Computed values

According to PBEsol+DMFT, Ca2MgCo2 (space group Immm) has an electronic heat capacity coefficient γ of 41.890 mJ/(mol K²).

At the r2SCAN level, CrPd5S (chromium palladium sulfide) (space group P4/mmm, tetragonal) shows an energy above hull of 86 meV/atom, a cohesive energy of 4.04 eV/atom, a states at Fermi level of 0.83 per eV per atom, an unenhanced Sommerfeld coefficient of 13.72 mJ/(mol K²) and a density of 9.63 g/cm³.

At the r2SCAN level, ZrTi2Ni6 intermetallic (space group P-1, triclinic) shows an energy above hull of 109 meV/atom, a cohesive energy of 5.12 eV/atom, a states at Fermi level of 0.61 per eV per atom, an unenhanced Sommerfeld coefficient of 12.96 mJ/(mol K²) and a density of 7.75 g/cm³.

At the r2SCAN level, Nb2MoCr intermetallic (space group P4/mmm, tetragonal) shows an energy above hull of 114 meV/atom, a cohesive energy of 5.46 eV/atom, a states at Fermi level of 0.79 per eV per atom, an unenhanced Sommerfeld coefficient of 7.48 mJ/(mol K²) and a density of 8.71 g/cm³.

At the r2SCAN level, Ca2Zn5Si3 (calcium zinc silicide) (space group P4mm, tetragonal) shows an energy above hull of 0.0 meV/atom, a cohesive energy of 2.91 eV/atom, a states at Fermi level of 0.21 per eV per atom, an unenhanced Sommerfeld coefficient of 5.0 mJ/(mol K²) and a density of 4.57 g/cm³.

At the PBEsol+DMFT level, LaMoO4 (lanthanum molybdenum oxide) (space group C2/c, monoclinic) shows an electronic heat capacity coefficient γ of 52.662 mJ/(mol K²).

According to r2SCAN, SrCa3Zn intermetallic (space group Cm, monoclinic) has an energy above hull of 19 meV/atom, a cohesive energy of 1.99 eV/atom, a states at Fermi level of 0.71 per eV per atom, an unenhanced Sommerfeld coefficient of 8.35 mJ/(mol K²) and a density of 2.36 g/cm³.

According to r2SCAN, LaScS3 (lanthanum scandium sulfide) (space group Pnma, orthorhombic) has an isochoric heat capacity (50 K) of 29.0 J/(mol K), an isochoric heat capacity (100 K) of 68.5 J/(mol K), an isochoric heat capacity (200 K) of 104.0 J/(mol K), an isochoric heat capacity (298 K) of 114.5 J/(mol K), an isochoric heat capacity (600 K) of 122.0 J/(mol K) and an isochoric heat capacity (1000 K) of 123.5 J/(mol K).

At the r2SCAN+U level, Ra2Cu2AmNbO8 (space group P4/mmm, tetragonal) shows an energy above hull of 23 meV/atom, a states at Fermi level of 0.11 per eV per atom, an unenhanced Sommerfeld coefficient of 3.8 mJ/(mol K²), a density of 8.92 g/cm³ and a formation energy with spin-orbit coupling of -2.550 eV/atom.

According to self-consistent phonons (a learned potential corrected by r2SCAN, on DFT's structure as the potential relaxed it when warm), Li2HfPt2Au intermetallic (space group P4/mmm, tetragonal) (temperature: 300) has a vibrational entropy at 300 K by SCPH in a potential corrected to r2SCAN of 214.2 J/(mol K), a temperature from which it is stable by SCPH in a potential corrected to r2SCAN of 0.0 K and an anharmonicity σ, without zero-point motion, at 300 K by SCPH in a potential corrected to r2SCAN of 0.22.

According to r2SCAN+U, Sr2MnO3F (space group P4/nmm) has a vibrational entropy (50 K) of 11.2 J/(mol K), a vibrational entropy (100 K) of 46.9 J/(mol K), a vibrational entropy (200 K) of 116.9 J/(mol K), a vibrational entropy (298 K) of 172.2 J/(mol K), a vibrational entropy (600 K) of 283.5 J/(mol K) and a vibrational entropy (1000 K) of 369.6 J/(mol K).

At the PBEsol+DMFT level, TiRhAg2Al8 intermetallic (space group P422, tetragonal) (lattice parameters set to TiRhCu2Al8 values) shows an electronic heat capacity coefficient γ of 19.84 mJ/(mol K²).